Computed values

- TlInF6 (R-3): r²SCAN conventional cell volume (hexagonal axes, 24 atoms) 363.6 Å³, volume per atom 15.15 Å³
- HfPo (P6₃/mmc, no. 194): PBEsol unit-cell volume (Z = 2) 99.85 Å³
- PbK₂SeSO₈ (R3m, no. 160): r2SCAN+rVV10 unit cell volume (hexagonal axes) 556.5 Å³, number of atoms in the cell 39
- Cs (cesium) (Fm3̄m, no. 225): PBE+D3(BJ) cell volume (4 atoms) 442.7 Å³
- Hg₂SeS (P4̄m2, no. 115): revPBE volume of the unit cell (4 atoms) 119.4 Å³
- VTb₃ (Pnma, no. 62): r²SCAN conventional cell volume 453.0 Å³, number of atoms in the cell 16
- Ni3Fe (R-3m): EAM (force field) unit cell volume (hexagonal axes, Z = 3) 128.8 Å³
- AlFeSc₂O₆ (R3, no. 146): PET-OMat-S (machine-learned potential) unit cell volume (hexagonal axes) 319.6 Å³, number of atoms in the cell 30
- LiSmGe2 (Pnma): r²SCAN cell volume 321.8 Å³, number of formula units Z 4
- GeP₃ (germanium triphosphide) (R3̄m, no. 166): r2SCAN+rVV10 unit cell volume (hexagonal axes, Z = 6) 427.7 Å³, volume per atom 17.82 Å³
- AlZrHf₂C₄ (Pmmm, no. 47): LDA unit-cell volume 93.15 Å³, number of atoms in the cell 8, volume per atom 11.64 Å³
- CuAu I: PBEsol unit cell volume (Z = 1) 28.43 Å³
- Cu₃Na₃P₂Se₈ (P1, no. 1): PBEsol conventional cell volume (Z = 1) 370.0 Å³, volume per atom 23.12 Å³
- Ho4OsAg3 (Im-3m): r²SCAN unit-cell volume (Z = 2) 349.1 Å³
- In₃CrNb₂Hf₆ (Cmmm, no. 65): PBEsol unit-cell volume 473.2 Å³, number of formula units Z 2
- AlPd₂La (R3̄m, no. 166): mBEEF unit cell volume (hexagonal axes, Z = 3) 247.8 Å³, volume per atom 20.65 Å³
- hexagonal LaBr3 (P63/m): r²SCAN unit cell volume 254.3 Å³, number of atoms in the cell 8
- AlZnRu₂Sc₄ (P4/mmm, no. 123): r²SCAN cell volume V (8 atoms) 139.4 Å³
- SrTe₂O₆ (Cmcm, no. 63): r²SCAN unit cell volume 505.5 Å³, number of atoms in the cell 36
- MgYIr2Ga2 (P-3m1): vdW-DF3-opt2 cell volume V (6 atoms) 105.2 Å³
- SrAg2Te2 (P-3m1): HISS+SOC cell volume V 147.9 Å³, number of atoms in the cell 5
- MgTl₂SiSe₄ (I4̄2m, no. 121): r2SCAN+rVV10 unit cell volume (Z = 2) 419.5 Å³
- SnSiS2Se2 (C2): SCAN+rVV10 conventional cell volume 315.8 Å³, number of formula units Z 2
- CrMn₂O₆ (P4₂/mnm, no. 136): r2SCAN+U unit-cell volume 167.4 Å³, number of formula units Z 2
- Sn₄S₅Se₃ (Cm, no. 8): PET-OMat-S (machine-learned potential) volume of the conventional unit cell 614.3 Å³, number of atoms in the cell 24
- Sr₂AlNbO₆ (strontium aluminum niobate) (P4/mmm, no. 123): MACE-MPA-0 (machine-learned potential) volume of the conventional unit cell 125.2 Å³, number of atoms in the cell 10
- face-centered cubic titanium: r²SCAN unit cell volume 69.42 Å³, number of atoms in the cell 4
- TaRbSCl₄ (C2, no. 5): vdW-DF3-opt2 unit cell volume (Z = 2) 374.1 Å³, volume per atom 26.72 Å³
- Al₄CuCoIr₂ (C222, no. 21): PET-OMat-S (machine-learned potential) conventional cell volume 215.3 Å³, number of formula units Z 2
- GaIn₃N₄ (P4̄3m, no. 215): PBEsol cell volume (8 atoms) 115.0 Å³
- Ta₂HfCaO₈ (C2/c, no. 15): HSE06 volume of the conventional unit cell (Z = 4) 594.7 Å³
- AgCaP (Pnma, no. 62): r²SCAN cell volume 239.5 Å³, number of atoms in the cell 12